First-principles data

At the r²SCAN level, Mn2AlH (I-4m2) shows a total magnetic moment of 0.00 μB/formula unit.
At the r2SCAN+U+rVV10 level, Ti2IBrCl2 (Pmn21) shows a total magnetic moment of 0.00 μB/formula unit.
According to r²SCAN, InTa3N6 (P-31m) has a total magnetic moment of 0.00 μB/formula unit.
According to r²SCAN, InS (indium monosulfide) (I4/mmm) has a total magnetic moment of 0.00 μB/formula unit.
According to HSE06+D3, Mn3Te2Cl4 (Pnnm) has a total magnetic moment of 0.00 μB/formula unit.
According to HLE16, β-Co2As2O7 (C2/m) (remark: other calculations of this phase find no net moment) has a total magnetic moment of 6.00 μB/formula unit.
According to r²SCAN, Cr4ZnGaN2 (P-6m2) has a total magnetic moment of 0.00 μB/formula unit.
At the r²SCAN level, Fe14CoAl (Cmmm) shows a total magnetic moment of 38.27 μB/formula unit.
According to r2SCAN+SOC, Gd2CuO4 (gadolinium cuprate) (I4/mmm) (remark: other calculations of this phase find no net moment) has a total magnetic moment of 13.86 μB/formula unit.
According to PBEsol+SOC, Co4AgPd (P4/mmm) (remark: another spin order may be lower) has a total magnetic moment of 7.08 μB/formula unit.
According to r2SCAN+U, Ca3MgFe2(CO3)6 (P-1) has a total magnetic moment of 0.00 μB/formula unit.
At the LDA (VWN) level, CrCo4Ga3 (P4/mmm) (remark: other calculations of this phase find no net moment) shows a total magnetic moment of 3.29 μB/formula unit.
At the r²SCAN level, Y3Al4C5 (P3m1) shows a total magnetic moment of 0.00 μB/formula unit.
According to r²SCAN, In2W3O12 (indium tungstate) (P213) has a total magnetic moment of 0.00 μB/formula unit.
At the PBEsol level, LiCrSe2 (P-3m1) shows a total magnetic moment of 3.0 μB/formula unit.
According to r²SCAN, Sr2CrTiO6 (Fm-3m) (remark: other calculations of this phase find no net moment) has a total magnetic moment of 2.0 μB/formula unit.